[vdW-DF-cx] TlCl2Br in Cm: unit-cell volume = 477.5 Å³, number of atoms in the cell = 16
[SevenNet-l3i5 (machine-learned potential)] MgAgZnSi in F-43m: unit-cell volume (16 atoms) = 270.5 Å³
[PET-OMAD-S (machine-learned potential)] TlInSeTe in Ima2: unit-cell volume (Z = 4) = 471.9 Å³
[r²SCAN] Cs2RbKCd4Sb4 in C2/m: unit-cell volume = 922.6 Å³, number of atoms in the cell = 24
[SevenNet-l3i5 (machine-learned potential)] ZrGeO₄ in Cmmm: unit-cell volume (12 atoms) = 138.5 Å³
[HISS] Ti-Sn compound Ti₂Sn in P6₃/mmc: unit-cell volume (6 atoms) = 106.4 Å³, volume per atom = 17.73 Å³
[HISS] In₂Ga₂BAs₅ in I4̄m2: unit-cell volume = 449.5 Å³, number of atoms in the cell = 20
[HSE06] ordered PdIn₀.₅Ga₀.₅ in P4/mmm: unit-cell volume = 64.11 Å³, number of atoms in the cell = 4, volume per atom = 16.03 Å³
[HSE06] Mg-Pt-Ga compound MgPt₂Ga₂ in P3̄m1: unit-cell volume = 84.80 Å³, number of formula units Z = 1
[r²SCAN] Li-Ir-Pd compound Li₃IrPd₂ in P6̄m2: unit-cell volume (Z = 1) = 81.18 Å³
[r²SCAN] Hf8Fe3Ni in P422: unit-cell volume = 215.7 Å³, number of atoms in the cell = 12
[r²SCAN] tantalum nitride (Ta₄N) in R3̄m: unit-cell volume (hexagonal axes) = 232.1 Å³, number of formula units Z = 3
[r²SCAN] alpha-PdBi2 in C2/m: unit-cell volume = 308.0 Å³, number of formula units Z = 4
[r²SCAN+rVV10] NaAlSi5 in Cmc21: unit-cell volume (28 atoms) = 562.0 Å³, volume per atom = 20.07 Å³
[r²SCAN] Ni-Pd-Al compound NiPd₅Al₆ in Immm: unit-cell volume (Z = 2) = 331.7 Å³
[PBEsol] KRbRuO₂Cl₄ in I4̄m2: unit-cell volume = 439.1 Å³, number of formula units Z = 2
[PBEsol] titanium platinum silicide (TiPtSi) in Pnma: unit-cell volume = 174.2 Å³, number of atoms in the cell = 12, volume per atom = 14.51 Å³
[rev-vdW-DF2] Sn3Ge5Se7Te in Pm: unit-cell volume = 409.5 Å³, number of formula units Z = 1
[LDA] SeAs₂O₆F₂ in P3̄: unit-cell volume (Z = 1) = 147.8 Å³
[PBE] Cs3Rb2Br2I3 in I4/mmm: unit-cell volume = 1006 Å³, number of formula units Z = 2, volume per atom = 50.32 Å³
[r²SCAN] B1 HfN: unit-cell volume (Z = 4) = 92.67 Å³
[r²SCAN] Fe-Co-Rh compound FeCo₂Rh in I4̄m2 (remark: doubtful): unit-cell volume (8 atoms) = 97.09 Å³
[r²SCAN] Sc-Pd-Cu compound ScPdCu in Cmcm: unit-cell volume (12 atoms) = 195.4 Å³
[PBE] AgNO₃ in R3̄c: unit-cell volume (hexagonal axes) = 416.8 Å³, number of atoms in the cell = 30, volume per atom = 13.89 Å³
[r²SCAN] Ba-Ni-Cu-In compound Ba₂NiCuIn₆ in R3̄m: unit-cell volume (hexagonal axes, 30 atoms) = 805.5 Å³
[PBEsol] Cd-Pd compound CdPd in P6̄m2: unit-cell volume (2 atoms) = 33.46 Å³
[r²SCAN+rVV10] Li-Pd-In compound Li₂PdIn in F4̄3m: unit-cell volume = 254.1 Å³, number of atoms in the cell = 16, volume per atom = 15.88 Å³
[r²SCAN] Ta₂CrCAs in Cmcm: unit-cell volume (20 atoms) = 278.2 Å³, volume per atom = 13.91 Å³
[PBEsol] Fe-Co-Ni compound Fe₆CoNi₅ in P4/mmm: unit-cell volume = 129.2 Å³, number of atoms in the cell = 12
[r²SCAN+rVV10] W₂SeTe₃ in Cm: unit-cell volume = 588.1 Å³, number of formula units Z = 4
[PBE] YBO3 in R-3c: unit-cell volume (hexagonal axes, 30 atoms) = 363.6 Å³, volume per atom = 12.12 Å³
[r²SCAN] CsLi₂AsO₄ in I4̄2m: unit-cell volume (16 atoms) = 236.4 Å³